Computed values

1. MgPb3S2Se2 (R-3m): PBEsol unit cell volume (hexagonal axes, 24 atoms) 598.4 Å³
2. Rb2Pu2TiSe6 (C2/m): r²SCAN+rVV10 unit cell volume (Z = 2) 689.9 Å³
3. IrMoO6 (P2_1/c): r2SCAN unit cell volume 203.4 Å³, number of formula units Z 2
4. TiNiCo5 (P4/mmm): r2SCAN (remark: doubtful) unit cell volume (Z = 1) 85.77 Å³
5. copper aluminum diselenide (P4_2/m): r²SCAN+D4 unit cell volume (Z = 2) 201.6 Å³
6. Fr2AgGaF6 (Fm-3m): HSE03 unit cell volume 729.6 Å³, number of formula units Z 4
7. Al2GaBAs4 (Pmm2): HSEsol unit cell volume 159.7 Å³, number of atoms in the cell 8
8. Ga2NP (P-6m2): PBE+D3(BJ) unit cell volume 78.23 Å³, number of atoms in the cell 4, volume per atom 19.56 Å³